Calculated properties

B2 GaCo (Pm3̄m) by PBE => volume of the unit cell 23.92 Å³, number of formula units Z 1
huntite-type dysprosium aluminum borate by PBE => unit cell volume (hexagonal axes, 60 atoms) 555.0 Å³
sodium aurate (NaAuO₂) (C2/m) by r2SCAN => cell volume V 107.7 Å³, number of formula units Z 2, volume per atom 13.46 Å³
Sc3ZnIn3 (C2/m) by r2SCAN => cell volume 628.6 Å³, number of atoms in the cell 28
Sn₂GeSiO₈ (P1) by r2SCAN => unit cell volume 245.6 Å³, number of formula units Z 2
WMoSe2Te2 (P-6m2) by r2SCAN+D3(BJ) => cell volume 137.0 Å³, number of atoms in the cell 6, volume per atom 22.83 Å³
MgAgLuTe₃ (P3m1) by r2SCAN => cell volume V (6 atoms) 193.0 Å³
Ag₂PtY₃ (P4/mmm) by r2SCAN => cell volume (Z = 1) 137.5 Å³
Hf₂SSe₃ (P3m1) by PBE+D3(BJ) => volume of the unit cell 141.8 Å³, number of formula units Z 1, volume per atom 23.64 Å³
Co₄TlS₄ (I4/m) by r2SCAN => volume of the unit cell (18 atoms) 338.6 Å³
HgCu₂SiSe₂S₂ (C2) by r2SCAN+rVV10 => cell volume 328.0 Å³, number of atoms in the cell 16
Zr₇Sc₂N₁₀ (P6₃/mmc) by r2SCAN => cell volume V (38 atoms) 461.7 Å³